Within DFT-r2SCAN, ScCo3B2 (P6/mmm) is found to have a unit-cell volume of 60.13 Å³ and a number of formula units Z of 1.